Calculated properties

With r2SCAN+rVV10, we obtain for Sr4TeS3 (R-3m) (at 600 K) a frequency ω at which the normalized cumulative κ_L reaches 50% of 54 cm^-1 and a frequency ω at which the normalized cumulative κ_L reaches 90% of 118 cm^-1.
With r2SCAN+rVV10, we obtain for Zn4Te3Se (P-43m) (at 300 K) a frequency ω at which the normalized cumulative κ_L reaches 50% of 34 cm^-1 and a frequency ω at which the normalized cumulative κ_L reaches 90% of 81 cm^-1.
With r2SCAN+rVV10, we obtain for Ba3AlAs3 (Cmce) (at 300 K) a frequency ω at which the normalized cumulative κ_L reaches 50% of 26 cm^-1 and a frequency ω at which the normalized cumulative κ_L reaches 90% of 75 cm^-1.
With r²SCAN, we obtain for Be₂GeSiN₄ (No. 82) (at 600 K) a frequency ω at which the normalized cumulative κ_L reaches 50% of 141 cm^-1 and a frequency ω at which the normalized cumulative κ_L reaches 90% of 452 cm^-1.
Calculations on MoTe2 (P21/m) (at 600 K) with r2SCAN+rVV10 yield a frequency ω at which the normalized cumulative κ_L reaches 50% of 44 cm^-1 and a frequency ω at which the normalized cumulative κ_L reaches 90% of 89 cm^-1.
With r²SCAN, we obtain for Hf₃SiO₈ (No. 215) (at 600 K) a frequency ω at which the normalized cumulative κ_L reaches 50% of 80 cm^-1 and a frequency ω at which the normalized cumulative κ_L reaches 90% of 381 cm^-1.
With r2SCAN+rVV10, we obtain for Sr2ZnAsP (Cmc21) (at 300 K) a frequency ω at which the normalized cumulative κ_L reaches 50% of 56 cm^-1 and a frequency ω at which the normalized cumulative κ_L reaches 90% of 160 cm^-1.
With r²SCAN, we obtain for Ba2GaTaO6 (Fm-3m) (at 300 K) a frequency ω at which the normalized cumulative κ_L reaches 50% of 83 cm^-1 and a frequency ω at which the normalized cumulative κ_L reaches 90% of 316 cm^-1.
Calculations on platinum telluride (Pt₂Te₃) (No. 166) (at 600 K) with r2SCAN+rVV10 yield a frequency ω at which the normalized cumulative κ_L reaches 50% of 55 cm^-1 and a frequency ω at which the normalized cumulative κ_L reaches 90% of 91 cm^-1.
With r²SCAN, we obtain for magnesium zirconium oxide (Mg₂ZrO₄) (No. 12) (at 300 K) a frequency ω at which the normalized cumulative κ_L reaches 50% of 70 cm^-1 and a frequency ω at which the normalized cumulative κ_L reaches 90% of 260 cm^-1.
With r²SCAN, we obtain for lithium silver iridium oxide (LiAg₃Ir₂O₆) (No. 12) (at 300 K) a frequency ω at which the normalized cumulative κ_L reaches 50% of 56 cm^-1 and a frequency ω at which the normalized cumulative κ_L reaches 90% of 161 cm^-1.
Calculations on Ge₂S₃ (No. 62) (at 300 K) with r2SCAN+rVV10 yield a frequency ω at which the normalized cumulative κ_L reaches 50% of 59 cm^-1 and a frequency ω at which the normalized cumulative κ_L reaches 90% of 145 cm^-1.
With r²SCAN, we obtain for the Ca-Mg-Sn compound CaMgSn (No. 129) (at 600 K) a frequency ω at which the normalized cumulative κ_L reaches 50% of 60 cm^-1 and a frequency ω at which the normalized cumulative κ_L reaches 90% of 157 cm^-1.
Calculations on magnesium tin germanide (Mg₆Sn₂Ge) (No. 71) (at 600 K) with r²SCAN yield a frequency ω at which the normalized cumulative κ_L reaches 50% of 57 cm^-1 and a frequency ω at which the normalized cumulative κ_L reaches 90% of 190 cm^-1.
Calculations on ordered Mg₀.₁₂₅Zn₀.₈₇₅O (No. 156) (at 300 K) with r²SCAN yield a frequency ω at which the normalized cumulative κ_L reaches 50% of 65 cm^-1 and a frequency ω at which the normalized cumulative κ_L reaches 90% of 131 cm^-1.
With r²SCAN, we obtain for 6H-Ru₂EuBa₃O₉ (at 300 K) a frequency ω at which the normalized cumulative κ_L reaches 50% of 65 cm^-1 and a frequency ω at which the normalized cumulative κ_L reaches 90% of 210 cm^-1.